Simulation summary

| Formula | Space group | Case | experimental value | Method | Calculated VBM–CBM gap [eV] |
|---|---|---|---|---|---|
| antifluorite magnesium stannide | - | external pressure of 1 GPa | Mg2Sn (Fm-3m) at ambient pressure: band gap 0.33 eV (0 K, indirect) | GGA-PBEsol | 0.00 |
| hexagonal NbSbS2 | P63/mmc, No. 194 | - | - | r2SCAN+rVV10 | 0.00 |